| crystal | symmetry | functional | result |
|---|---|---|---|
| Cd2PbSiBi4 | I-42m | PBEsol | unit cell volume (16 atoms) 574.8 Å³ |
| Y2RuAg | P4/mmm | r2SCAN | cell volume (4 atoms) 85.68 Å³ |
| AgHg2AlSe4 | I-42m | HSE06 | cell volume (16 atoms) 433.2 Å³ |
| Ni4Si3Ge | Pm | PET-OMat-S (machine-learned potential) | conventional cell volume 99.98 Å³; number of formula units Z 1 |
| In14CrGe6S28 | P1 | r²SCANh | unit cell volume 1150 Å³; number of formula units Z 1 |
| WS2 | R-3m | BEEF-vdW | conventional cell volume (hexagonal axes, 9 atoms) 174.7 Å³; volume per atom 19.41 Å³ |
| NbMnGe | P-62m | r2SCAN | volume of the unit cell 138.5 Å³; number of atoms in the cell 9 |
| TaVS2Se2 | R3m | rev-vdW-DF2 | unit-cell volume (hexagonal axes) 350.0 Å³; number of formula units Z 3 |